Computed values

Formula & Space group & Case & Theory & Median mean free path of heat carriers [nm] & Median group velocity of heat-carrying phonons [km/s] & Median relaxation time of heat-carrying phonons [ps] \\
\hline
La$_3$Rb$_4$S$_8$Y & R$\bar{3}$m & at T = 300 K & r2SCAN+rVV10 & 34 & 2.2 & 14 \\
AsBaCaMgP & Cmc2$_1$ & at T = 300 K & r2SCAN+rVV10 & 32 & 2.2 & 11 \\
AsCaMgPSr & Cmc2$_1$ & at T = 600 K & r2SCAN+rVV10 & 16 & 2.8 & 4.7 \\
Hf$_5$K$_4$O$_{12}$ & P$\bar{3}$m1 & at T = 300 K & r2SCAN & 23 & 2.6 & 8.5 \\
EuMo$_2$O$_8$Tl & P4/nnc & at T = 300 K & r2SCAN & 2.6 & 1.5 & 1.7 \\
Rb2Sn(IO3)6 & R-3 & at 300 K & r2SCAN & 16 & 1.9 & 7.4 \\
CdCl2-type NiCl2 & R-3m & at 600 K & r2SCAN+U+rVV10 & 9.6 & 2.9 & 2.8 \\